DFT results

With PBE, we obtain for Ru6GeSi2 in #189 a volume of the unit cell (Z = 1) of 125.7 Å³.